Simulation summary

FeB-type YNi (Pnma, #62) | DFT (r2SCAN) | highest phonon frequency ω_max: 194 cm⁻¹ | ⟨ω_ph⟩: 128 cm⁻¹ | Debye temperature from the first moment of the phonon density of states: 246 K | maximum phonon gap: 0 cm⁻¹ | phonon zero-point energy E_ZP: 23.8 meV per atom | isochoric specific heat capacity (298 K): 0.327 J g⁻¹ K⁻¹
MgZnSeS (P3m1, #156) | DFT (r2SCAN) | highest phonon frequency ω_max: 396 cm⁻¹ | maximum ω_LO(Γ): 396 cm⁻¹ | ⟨ω_ph⟩: 199 cm⁻¹ | Debye temperature from the first moment of the phonon density of states: 381 K | maximum phonon gap: 26 cm⁻¹ | phonon zero-point energy E_ZP: 36.9 meV per atom
Y3Sc2Ga3O12 (yttrium scandium gallium oxide) (Ia-3d, #230) | DFT (r2SCAN) | highest phonon frequency ω_max: 739 cm⁻¹ | ⟨ω_ph⟩: 362 cm⁻¹ | Debye temperature from the first moment of the phonon density of states: 694 K | maximum phonon gap: 0 cm⁻¹ | phonon zero-point energy E_ZP: 67.2 meV per atom | isochoric specific heat capacity (298 K): 0.503 J g⁻¹ K⁻¹
beta-BiTaO4 | DFT (r2SCAN) | highest phonon frequency ω_max: 915 cm⁻¹ | ⟨ω_ph⟩: 321 cm⁻¹ | Debye temperature from the first moment of the phonon density of states: 616 K | maximum phonon gap: 0 cm⁻¹ | phonon zero-point energy E_ZP: 59.7 meV per atom | isochoric specific heat capacity (298 K): 0.262 J g⁻¹ K⁻¹
AlTaO4 (aluminum tantalum oxide) (I4_1/a, #88) | DFT (r2SCAN) | highest phonon frequency ω_max: 899 cm⁻¹ | maximum ω_LO(Γ): 892 cm⁻¹ | ⟨ω_ph⟩: 447 cm⁻¹ | Debye temperature from the first moment of the phonon density of states: 858 K | maximum phonon gap: 0 cm⁻¹ | phonon zero-point energy E_ZP: 83.2 meV per atom
ZnH4C4O4 (C2/c, #15) | DFT (r2SCAN) | highest phonon frequency ω_max: 3097 cm⁻¹ | ⟨ω_ph⟩: 962 cm⁻¹ | Debye temperature from the first moment of the phonon density of states: 1845 K | maximum phonon gap: 1421 cm⁻¹ | phonon zero-point energy E_ZP: 178.8 meV per atom | isochoric specific heat capacity (298 K): 0.803 J g⁻¹ K⁻¹
Sc2Rh4ZnGa (P4/mmm) | DFT (r2SCAN) | highest phonon frequency ω_max: 300 cm⁻¹ | ⟨ω_ph⟩: 173 cm⁻¹ | Debye temperature from the first moment of the phonon density of states: 331 K | maximum phonon gap: 34 cm⁻¹ | phonon zero-point energy E_ZP: 32.1 meV per atom | isochoric specific heat capacity (298 K): 0.294 J g⁻¹ K⁻¹
Bi2Ge3S6 (R3m) | r2SCAN+rVV10 (remark: may be too low, without LO-TO splitting) | highest phonon frequency ω_max: 305 cm⁻¹
MnSc2O4 (manganese scandium oxide) (Fd-3m, #227) | r2SCAN+U | highest phonon frequency ω_max: 654 cm⁻¹ | maximum ω_LO(Γ): 654 cm⁻¹ | ⟨ω_ph⟩: 353 cm⁻¹ | Debye temperature from the first moment of the phonon density of states: 677 K | maximum phonon gap: 34 cm⁻¹ | phonon zero-point energy E_ZP: 65.6 meV per atom
Nd3WO6(BO3) (P6_3, #173) | DFT (r2SCAN) | highest phonon frequency ω_max: 1349 cm⁻¹ | maximum ω_LO(Γ): 1349 cm⁻¹ | ⟨ω_ph⟩: 401 cm⁻¹ | Debye temperature from the first moment of the phonon density of states: 770 K | maximum phonon gap: 319 cm⁻¹ | phonon zero-point energy E_ZP: 74.6 meV per atom
Ba3Ru2TaO9 (barium ruthenium tantalum oxide) (P6_3/mmc, #194) | DFT (r2SCAN) (remark: has imaginary modes; may be too low, without LO-TO splitting) | highest phonon frequency ω_max: 799 cm⁻¹
SrLaS2F (P4/nmm, #129) | DFT (r2SCAN) | highest phonon frequency ω_max: 375 cm⁻¹ | ⟨ω_ph⟩: 175 cm⁻¹ | Debye temperature from the first moment of the phonon density of states: 335 K | maximum phonon gap: 0 cm⁻¹ | phonon zero-point energy E_ZP: 32.5 meV per atom | isochoric specific heat capacity (298 K): 0.375 J g⁻¹ K⁻¹
NaMgSb (sodium magnesium antimonide) (P4/nmm, #129) | r2SCAN+rVV10 | highest phonon frequency ω_max: 301 cm⁻¹ | maximum ω_LO(Γ): 288 cm⁻¹ | ⟨ω_ph⟩: 146 cm⁻¹ | Debye temperature from the first moment of the phonon density of states: 281 K | maximum phonon gap: 24 cm⁻¹ | phonon zero-point energy E_ZP: 27.2 meV per atom
Sr4Ir6O19 (strontium iridium oxide) (I23, #197) | DFT (r2SCAN) (remark: may be too low, without LO-TO splitting) | highest phonon frequency ω_max: 723 cm⁻¹
Li3LaAs2 (lithium lanthanum arsenide) (P-3m1, #164) | DFT (r2SCAN) | highest phonon frequency ω_max: 433 cm⁻¹ | maximum ω_LO(Γ): 412 cm⁻¹ | ⟨ω_ph⟩: 220 cm⁻¹ | Debye temperature from the first moment of the phonon density of states: 423 K | maximum phonon gap: 44 cm⁻¹ | phonon zero-point energy E_ZP: 41.0 meV per atom
CaGa2As2 (calcium gallium arsenide) (P6_3/mmc, #194) | DFT (r2SCAN) (remark: may be too low, without LO-TO splitting) | highest phonon frequency ω_max: 280 cm⁻¹
Cu2Cr3HfS8 (copper chromium hafnium sulfide) (Pmna, #53) | DFT (r2SCAN) | highest phonon frequency ω_max: 394 cm⁻¹ | ⟨ω_ph⟩: 231 cm⁻¹ | Debye temperature from the first moment of the phonon density of states: 442 K | maximum phonon gap: 7 cm⁻¹ | phonon zero-point energy E_ZP: 42.9 meV per atom | isochoric specific heat capacity (298 K): 0.433 J g⁻¹ K⁻¹
NiSiO3 (C2/c, #15) | r2SCAN+U | highest phonon frequency ω_max: 1127 cm⁻¹ | maximum ω_LO(Γ): 1127 cm⁻¹ | ⟨ω_ph⟩: 473 cm⁻¹ | Debye temperature from the first moment of the phonon density of states: 907 K | maximum phonon gap: 101 cm⁻¹ | phonon zero-point energy E_ZP: 88.0 meV per atom
Na2Cu2ZrS4 (C2/m) | DFT (r2SCAN) (remark: may be too low, without LO-TO splitting) | highest phonon frequency ω_max: 342 cm⁻¹
fischesserite Ag3AuSe2 | DFT (r2SCAN) | highest phonon frequency ω_max: 219 cm⁻¹ | maximum ω_LO(Γ): 214 cm⁻¹ | ⟨ω_ph⟩: 91 cm⁻¹ | Debye temperature from the first moment of the phonon density of states: 175 K | maximum phonon gap: 27 cm⁻¹ | phonon zero-point energy E_ZP: 16.9 meV per atom
AsO2 (Pnma) | r2SCAN+rVV10 | highest phonon frequency ω_max: 967 cm⁻¹ | maximum ω_LO(Γ): 967 cm⁻¹ | ⟨ω_ph⟩: 401 cm⁻¹ | Debye temperature from the first moment of the phonon density of states: 769 K | maximum phonon gap: 119 cm⁻¹ | phonon zero-point energy E_ZP: 74.6 meV per atom
KMg(NH)(NH2) (Pnma, #62) | DFT (r2SCAN) | highest phonon frequency ω_max: 3522 cm⁻¹ | ⟨ω_ph⟩: 841 cm⁻¹ | Debye temperature from the first moment of the phonon density of states: 1613 K | maximum phonon gap: 1822 cm⁻¹ | phonon zero-point energy E_ZP: 156.4 meV per atom | isochoric specific heat capacity (298 K): 1.17 J g⁻¹ K⁻¹
K6SnBr8 (potassium tin bromide) (R-3, #148) | r2SCAN+rVV10 | highest phonon frequency ω_max: 168 cm⁻¹ | maximum ω_LO(Γ): 168 cm⁻¹ | ⟨ω_ph⟩: 90 cm⁻¹ | Debye temperature from the first moment of the phonon density of states: 172 K | maximum phonon gap: 0 cm⁻¹ | phonon zero-point energy E_ZP: 16.7 meV per atom
Ag6TaVS8 (silver tantalum vanadium sulfide) (P-4m2, #115) | r2SCAN+rVV10 | highest phonon frequency ω_max: 407 cm⁻¹ | maximum ω_LO(Γ): 406 cm⁻¹ | ⟨ω_ph⟩: 191 cm⁻¹ | Debye temperature from the first moment of the phonon density of states: 367 K | maximum phonon gap: 61 cm⁻¹ | phonon zero-point energy E_ZP: 35.6 meV per atom
In3AlAs4 (P-43m) | r2SCAN+rVV10 | highest phonon frequency ω_max: 347 cm⁻¹ | maximum ω_LO(Γ): 344 cm⁻¹ | ⟨ω_ph⟩: 169 cm⁻¹ | Debye temperature from the first moment of the phonon density of states: 325 K | maximum phonon gap: 86 cm⁻¹ | phonon zero-point energy E_ZP: 31.5 meV per atom
BeGaAlSe4 (beryllium gallium aluminum selenide) (I-4, #82) | DFT (r2SCAN) | highest phonon frequency ω_max: 501 cm⁻¹ | maximum ω_LO(Γ): 499 cm⁻¹ | ⟨ω_ph⟩: 223 cm⁻¹ | Debye temperature from the first moment of the phonon density of states: 427 K | maximum phonon gap: 71 cm⁻¹ | phonon zero-point energy E_ZP: 41.4 meV per atom
NaBeSb (sodium beryllium antimonide) (P6_3/mmc, #194) | DFT (r2SCAN) | highest phonon frequency ω_max: 563 cm⁻¹ | maximum ω_LO(Γ): 552 cm⁻¹ | ⟨ω_ph⟩: 221 cm⁻¹ | Debye temperature from the first moment of the phonon density of states: 424 K | maximum phonon gap: 201 cm⁻¹ | phonon zero-point energy E_ZP: 41.1 meV per atom
walstromite (BaCa2Si3O9) | DFT (r2SCAN) | highest phonon frequency ω_max: 1115 cm⁻¹ | maximum ω_LO(Γ): 1113 cm⁻¹ | ⟨ω_ph⟩: 444 cm⁻¹ | Debye temperature from the first moment of the phonon density of states: 852 K | maximum phonon gap: 89 cm⁻¹ | phonon zero-point energy E_ZP: 82.6 meV per atom
Sr2AlGeP (P2_1/m, #11) | r2SCAN+rVV10 | highest phonon frequency ω_max: 483 cm⁻¹ | maximum ω_LO(Γ): 482 cm⁻¹ | ⟨ω_ph⟩: 172 cm⁻¹ | Debye temperature from the first moment of the phonon density of states: 329 K | maximum phonon gap: 123 cm⁻¹ | phonon zero-point energy E_ZP: 31.9 meV per atom
GaAsSeS3 (P1, #1) | r2SCAN+rVV10 | highest phonon frequency ω_max: 416 cm⁻¹ | maximum ω_LO(Γ): 415 cm⁻¹ | ⟨ω_ph⟩: 210 cm⁻¹ | Debye temperature from the first moment of the phonon density of states: 403 K | maximum phonon gap: 38 cm⁻¹ | phonon zero-point energy E_ZP: 39.1 meV per atom
Y3NS3 (Pnma) | DFT (r2SCAN) | highest phonon frequency ω_max: 624 cm⁻¹ | maximum ω_LO(Γ): 624 cm⁻¹ | ⟨ω_ph⟩: 232 cm⁻¹ | Debye temperature from the first moment of the phonon density of states: 446 K | maximum phonon gap: 88 cm⁻¹ | phonon zero-point energy E_ZP: 43.2 meV per atom
InGeTe3 (P-31m, #162) | r2SCAN+rVV10 | highest phonon frequency ω_max: 287 cm⁻¹ | ⟨ω_ph⟩: 115 cm⁻¹ | Debye temperature from the first moment of the phonon density of states: 221 K | maximum phonon gap: 46 cm⁻¹ | phonon zero-point energy E_ZP: 21.4 meV per atom | isochoric specific heat capacity (298 K): 0.211 J g⁻¹ K⁻¹